First-principles data

formula; symmetry; functional; unit cell volume [Å³]; number of atoms in the cell
W₃Mo₃Pt₂; P-4m2, no. 115; DFT (PBEsol); 121.7; 8